Calculated properties

compound & symmetry & method & unit cell volume [Å³] & number of atoms in the cell \\
\hline
VN & No. 216 & DFT-PBE & 86.96 & 8 \\